First-principles data

With r2SCAN meta-GGA, we obtain for Ba$_{2}$Ir$_{2}$Al$_{7}$Sn (No. 10) a theoretical bandgap of 0.00 eV.